First-principles data

According to r²SCAN, Ca2Pt7CuP3 (I-4m2) has a worst-axis ρ_0λ of 77.3 ×10⁻¹⁶ Ω m².
At the r²SCAN level, Y5AuAl4 (P4/mmm) shows a worst-axis ρ_0λ of 64.7 ×10⁻¹⁶ Ω m².